Simulation summary

Crystal; Space group; Case; Functional; Remark; Result
orthorhombic K3Na2SnP3; #64; carbon-for-phosphorus substitution (C_P), site 8f at 0 0.2 0.41; r²SCAN+rVV10 with HSE06 band edges; -; "zero phonon line (hole capture at charge -1) 1.22 eV; relaxation energy (hole capture at charge -1) 0.38 eV; mean phonon energy (hole capture at charge -1) 29 meV; lower bound on the Huang Rhys factor (hole capture at charge -1) 13.5; classical barrier to nonradiative capture (hole capture at charge -1) 0.45 eV; emission peak if radiative (hole capture at charge -1) 0.83 eV"
tetragonal TiSnO4; #109; interstitial hydrogen atom (H_i); r²SCAN with HSE06 band edges; further charges may be stable; "zero phonon line (hole capture at charge 0) 3.18 eV; relaxation energy (hole capture at charge 0) 0.80 eV; mean phonon energy (hole capture at charge 0) 80 meV; lower bound on the Huang Rhys factor (hole capture at charge 0) 10.1; classical barrier to nonradiative capture (hole capture at charge 0) 1.76 eV; emission peak if radiative (hole capture at charge 0) 2.38 eV"